DFT results

Ag2GaCrF8 (Cmmm) by r2SCAN+U => average spin moment per Cr atom including induced moments 3 μ_B
EuMgGe (Pnma, no. 62) by r2SCAN+U => average spin moment per Eu atom including induced moments 6.99 μ_B
MgZnMoO$_{4}$ (Imma, no. 74) by r²SCAN => average spin moment per Mo atom including induced moments 1.67 μ_B
Ti3Ni2RhGa3 (P-62m) by r²SCAN => average spin moment per Ti atom including induced moments 0.35 μ_B, average spin moment per Ni atom including induced moments 0.23 μ_B
Li$_{5}$ReO$_{5}$ (C2/m, no. 12) by r²SCAN (remark: With all its spins parallel, the crystal lies 49 meV per spin above this order in r2SCAN, which is far less than in the model. So its spins don't follow the model, and none of these values can be relied on) => average spin moment per Re atom including induced moments 1.52 μ_B
ScTi2Pd2In3 (Amm2) by r²SCAN => average spin moment per Ti atom including induced moments 0.82 μ_B
EuIr$_{2}$ (Fd-3m, no. 227) by r2SCAN+U => average spin moment per Eu atom including induced moments 6.32 μ_B
Na$_{3}$CrO$_{4}$ (P2$_{1}$, no. 4) by r2SCAN+U => average spin moment per Cr atom including induced moments 1 μ_B